Computed values

CdVO$_{3}$ (cadmium vanadium oxide) (space group Cmmm, No. 65)
functional: LDA+U
unit cell volume (20 atoms): 310.7 Å³

ordered Mg$_{0.5}$Cd$_{0.5}$S$_{0.5}$Se$_{0.5}$ (space group Pmm2, No. 25)
functional: PBEsol
unit cell volume: 101.3 Å³
number of atoms in the cell: 4

CdRuP$_{2}$ (cadmium ruthenium phosphide) (space group R3m, No. 160)
functional: vdW-DF
unit cell volume (hexagonal axes, Z = 3): 268.4 Å³

AgCuAl (space group Fmmm)
functional: HSEsol
unit cell volume (Z = 8): 365.4 Å³

AlB$_{7}$N$_{8}$ (space group Imm2, No. 44)
functional: GFN1-xTB (tight binding)
remark: doubtful: it relaxed to a cell whose proportions differ from the given one's by over 8%
unit cell volume: 345.1 Å³
number of atoms in the cell: 32

cubic AlPt$_{3}$
functional: HISS+SOC
unit cell volume: 57.65 Å³
number of atoms in the cell: 4

VCa$_{8}$Ge$_{2}$O$_{14}$ (space group C2, No. 5)
functional: PBE+U
unit cell volume (50 atoms): 672.0 Å³
volume per atom: 13.44 Å³

ordered MgSiAs$_{1.5}$P$_{0.5}$ (space group C2, No. 5)
functional: r2SCANh
unit cell volume (16 atoms): 361.3 Å³
volume per atom: 22.58 Å³

gamma-Fe2SiO4 (space group Fd-3m)
functional: PET-OMat-S (machine-learned potential)
unit cell volume (Z = 8): 576.6 Å³
volume per atom: 10.30 Å³

Ni$_{2}$AuAl intermetallic (space group P4/mmm, No. 123)
functional: r2SCAN
unit cell volume (Z = 1): 50.92 Å³

SrAg2Si2 (space group I4/mmm)
functional: MACE-MPA-0 (machine-learned potential)
unit cell volume: 208.5 Å³
number of formula units Z: 2

Y$_{2}$CTe (space group R-3m, No. 166)
functional: r2SCAN
unit cell volume (hexagonal axes, Z = 3): 268.9 Å³

γ-copper(I) iodide
functional: PBEsol
unit cell volume: 208.3 Å³
number of atoms in the cell: 8

BaPbGe2O6 (space group P4/mmm)
functional: MACE-MPA-0 (machine-learned potential)
unit cell volume: 123.1 Å³
number of formula units Z: 1

Ag$_{2}$CeAs$_{2}$ (silver cerium arsenide) (space group P-3m1, No. 164)
functional: PBE
unit cell volume (Z = 1): 111.9 Å³

AlB2-type tantalum diboride (space group P6/mmm, No. 191)
functional: PET-MAD-S 1.6 (machine-learned potential)
unit cell volume: 27.36 Å³
number of formula units Z: 1
volume per atom: 9.121 Å³

Ba$_{3}$ZrO$_{5}$ (barium zirconium oxide) (space group Amm2, No. 38)
functional: r2SCAN
unit cell volume (Z = 2): 327.2 Å³

Lu4SnSiS2 (space group I-4m2)
functional: rev-vdW-DF2
unit cell volume: 358.6 Å³
number of atoms in the cell: 16

Sc2(CN2)3 (space group R-3c)
functional: HSE06
unit cell volume (hexagonal axes, Z = 6): 894.3 Å³

ZrRhZnIn (space group F-43m)
functional: r2SCAN
unit cell volume: 275.5 Å³
number of atoms in the cell: 16

GaZnAsS (space group R3m, No. 160)
functional: PBEsol
unit cell volume (hexagonal axes): 252.2 Å³
number of atoms in the cell: 12
volume per atom: 21.02 Å³

rock-salt sodium hydride
functional: PBE
unit cell volume: 113.1 Å³
number of atoms in the cell: 8
volume per atom: 14.14 Å³

ordered Ga$_{0.5}$Al$_{0.5}$P$_{0.5}$Sb$_{0.5}$ (space group P3m1, No. 156)
functional: PET-MAD-S 1.6 (machine-learned potential)
unit cell volume (4 atoms): 99.08 Å³

MgSc2GeN4 (space group I-42m)
functional: r2SCAN+D3(BJ)
unit cell volume: 208.8 Å³
number of formula units Z: 2
volume per atom: 13.05 Å³